First-principles data

formula  symmetry  theory  D(E_F) [per eV per atom]
LiRu2B2  P4/mbm  DFT-r2SCAN  0.41
Ca3Ni2Ge7  Cmmm  DFT-r2SCAN  0.45
Zr2Pd3Ag  P4mm  DFT-r2SCAN  0.31
LuPtSn  P-62m  DFT-r2SCAN  0.29
Ba3Mg2Au4  C2/m  DFT-r2SCAN  0.68
TaNbVRu  F-43m  DFT-r2SCAN  0.47
V2RuPd6  C2/m  DFT-r2SCAN  0.90
Sc6PdSb2  P-62m  DFT-r2SCAN  0.72